Computed values

With r2SCAN+rVV10, we obtain for rock-salt SnP (Fm-3m) a density ρ of 5.87 g/cm³, a cohesive energy per atom of 3.55 eV atom⁻¹ and a total DOS at the Fermi energy of 0.30 per eV per atom. In experiments on SnP (Fm-3m), the density is 5.86 g/cm³ (NaCl type, high-pressure phase quenched to ambient, powder X-ray diffraction).
With DFT-PBE, we obtain for CeRe₄B₄ (P4₂/n) a density ρ of 13.08 g/cm³, a ΔE vs. competing phases of 64 meV atom⁻¹, a cohesive energy per atom of 7.09 eV atom⁻¹ and a total DOS at the Fermi energy of 1.10 per eV per atom.
Calculations on UCuP2 (I4/mmm) with DFT-PBE yield a density ρ of 9.14 g/cm³, a ΔE vs. competing phases of 4 meV atom⁻¹, a cohesive energy per atom of 4.86 eV atom⁻¹ and a total DOS at the Fermi energy of 1.21 per eV per atom. As measured, UCuP2 (tetragonal) has a density of 9.01 g/cm³.
With DFT-PBE, we obtain for Rb₃ReO₂N₂ (Pmn2₁) a density ρ of 4.18 g/cm³, a ΔE vs. competing phases of -115 meV atom⁻¹ and a cohesive energy per atom of 4.40 eV atom⁻¹.
With r2SCAN+rVV10, we obtain for thorium nitride iodide (P4/nmm) a density ρ of 7.92 g/cm³, a ΔE vs. competing phases of -370 meV atom⁻¹ and a cohesive energy per atom of 6.29 eV atom⁻¹.
Calculations on LuFe₄Ge₂ (Pnnm) with DFT-r2SCAN yield a density ρ of 8.81 g/cm³, a cohesive energy per atom of 4.67 eV atom⁻¹ and a total DOS at the Fermi energy of 0.45 per eV per atom.
Calculations on FeMoO4 (P-1) with r2SCAN+U yield a density ρ of 5.46 g/cm³ and a ΔE vs. competing phases of 38 meV atom⁻¹. Experimentally, FeMoO4 (β (MnMoO4 type, monoclinic), C2/m) has a density of 4.368 g/cm³ (X-ray density).
With DFT-r2SCAN, we obtain for Sc₂In₃Pb₃ (P-4m2) a density ρ of 8.73 g/cm³, a cohesive energy per atom of 3.20 eV atom⁻¹ and a total DOS at the Fermi energy of 0.53 per eV per atom.